{"compound": "Im-3m Ta(110) on I-43d Bi4Si3O12(110)", "method": "r2SCAN+rVV10", "shortest distance across [Å]": 2.08, "interface dipole [eV]": 0.920}